| crystal | symmetry | functional | unit cell volume (Z = 1) [Å³] |
|---|---|---|---|
| Ca17AuMo5ReO36 | P1 | r²SCAN | 835.8 |